{"formula": "CoAl2", "sg": "Fm-3m", "xc": "GAM", "conventional cell volume (Z = 4) [Å³]": 178.0, "volume per atom [Å³]": 14.83}
{"formula": "TaNb2MoCo8", "sg": "P3m1", "xc": "HSE", "remark": "doubtful", "conventional cell volume [Å³]": 159.9, "number of atoms in the cell": 12, "volume per atom [Å³]": 13.32}
{"formula": "Sr5MgO6", "sg": "C2/m", "xc": "GGA-PBEsol", "conventional cell volume [Å³]": 374.9, "number of atoms in the cell": 24}
{"formula": "Ag6InSn", "sg": "P4/mmm", "xc": "GGA-PBE", "conventional cell volume [Å³]": 153.8, "number of formula units Z": 1}
{"formula": "Ba5Mg", "sg": "C2/m", "xc": "MACE-MPA-0 (machine-learned potential)", "conventional cell volume (Z = 2) [Å³]": 666.5}
{"formula": "MoWIr2Rh6Ni6", "sg": "I-42m", "xc": "r2SCAN+rVV10", "conventional cell volume [Å³]": 409.9, "number of formula units Z": 2}
{"formula": "TiAg2", "sg": "P6/mmm", "xc": "LDA", "conventional cell volume [Å³]": 47.66, "number of atoms in the cell": 3}
{"formula": "HfZrVN2", "sg": "R3m", "xc": "r²SCAN", "conventional cell volume (hexagonal axes) [Å³]": 189.4, "number of atoms in the cell": 15}
{"formula": "Zr9C", "sg": "Pc", "xc": "r²SCAN", "conventional cell volume (80 atoms) [Å³]": 1716, "volume per atom [Å³]": 21.45}
{"formula": "MgHfCo2", "sg": "Fm-3m", "xc": "PET-OMat-S (machine-learned potential)", "conventional cell volume [Å³]": 229.9, "number of formula units Z": 4}
{"formula": "KTlUI6", "sg": "P-31c", "xc": "r2SCAN+U", "conventional cell volume (18 atoms) [Å³]": 895.5}
{"formula": "ZrNi3P2", "sg": "C2/m", "xc": "r²SCAN", "conventional cell volume [Å³]": 451.1, "number of formula units Z": 6}